At the r²SCAN level, Ca6AuGa (space group P21/m) shows a unit cell volume (Z = 2) of 531.2 Å³.